Simulation summary

We ran r²SCAN on Sc2Ni3Si in P63/mmc and found that its net magnetic moment μ is 0.00 μB/atom.